Li2ZnPbO4 (I-42m) by DFT (PBEsol) → unit cell volume (Z = 2) 195.6 Å³
NaGeP (P63mc, hexagonal) by r2SCAN+rVV10 → unit cell volume (Z = 2) 127.8 Å³